Simulation summary

PBEsol gives PdAgZnAl (P4/nmm, no. 129) a cell volume V (Z = 2) of 117.6 Å³ and a volume per atom of 14.70 Å³.
PBEsol predicts that Sc2LiGa2 (P4/mbm) has a cell volume V (Z = 2) of 187.1 Å³.
r2SCAN+rVV10 gives SrPbO2 (P2_1/c, no. 14) a cell volume V of 284.0 Å³, a number of atoms in the cell of 16 and a volume per atom of 17.75 Å³.
PBEsol gives AgCu5 (Pmmm, no. 47) a cell volume V of 73.63 Å³ and a number of atoms in the cell of 6.
r²SCAN predicts that Mg5Ni5Sb (P3m1, no. 156) has a cell volume V of 164.4 Å³, a number of atoms in the cell of 11 and a volume per atom of 14.95 Å³.
AM05 predicts that TiTaRu4Al2 (P4/mmm, no. 123) has a cell volume V of 111.7 Å³ and a number of formula units Z of 1.
PBE gives cubic AlP a cell volume V of 166.9 Å³ and a number of atoms in the cell of 8.
r²SCAN gives Tb3Cu3AlSi2 (Cmc2_1, no. 36) a cell volume V (Z = 4) of 682.9 Å³.
TM gives Hf4AuCuC2 (P-6m2, no. 187) a cell volume V of 124.3 Å³, a number of formula units Z of 1 and a volume per atom of 15.54 Å³.
r²SCAN predicts that K2HfF4Br2 (C2/m, no. 12) has a cell volume V (Z = 2) of 481.3 Å³ and a volume per atom of 26.74 Å³.
r²SCAN predicts that TaP (P-6m2, no. 187) has a cell volume V of 31.70 Å³ and a number of formula units Z of 1.
PET-MAD-S 1.6+D3(BJ) (machine-learned potential) gives Bi2STeCl2 (P3m1, no. 156) a cell volume V of 181.7 Å³ and a number of atoms in the cell of 6.
PBEsol, at 300 K with vibrations, on the crystal relaxed again in that predicts that rock-salt RbF has a cell volume V of 182.8 Å³ and a number of formula units Z of 4.
r2SCAN+rVV10 predicts that Ba2Ni2Ir (R-3m, no. 166) has a cell volume V (hexagonal axes) of 432.8 Å³ and a number of atoms in the cell of 15.
r2SCAN+rVV10 predicts that RaMg2Sb2 (P-3m1, no. 164) has a cell volume V of 167.1 Å³, a number of formula units Z of 1 and a volume per atom of 33.42 Å³.
r2SCAN+rVV10 gives Hg3PoBr4 (P1, no. 1) a cell volume V of 270.4 Å³ and a number of formula units Z of 1.
PET-OMat-S (machine-learned potential) predicts that Rb2K2BeP2 (R3m) has a cell volume V (hexagonal axes) of 732.8 Å³ and a number of atoms in the cell of 21.
BLYP predicts that spinel Ni3S4 has a cell volume V (Z = 8) of 904.4 Å³.
PET-OMAD-S (machine-learned potential) gives NbRu (Cmmm, no. 65) a cell volume V (Z = 4) of 123.6 Å³.
r²SCAN gives Hf2Pt3Zn2 (C2/m, no. 12) a cell volume V (Z = 2) of 239.4 Å³.
r²SCAN gives Hf2CoCu3Al2 (P3m1, no. 156) a cell volume V (8 atoms) of 117.9 Å³.
RPBE predicts that YScO3 (R3, no. 146) has a cell volume V (hexagonal axes, 30 atoms) of 425.9 Å³ and a volume per atom of 14.20 Å³.
r²SCAN gives HfCoGa (P-62m, no. 189) a cell volume V (9 atoms) of 135.3 Å³.
r²SCAN predicts that Cs2RbSc9Hf6N18 (P-31m) has a cell volume V (Z = 1) of 473.4 Å³ and a volume per atom of 13.15 Å³.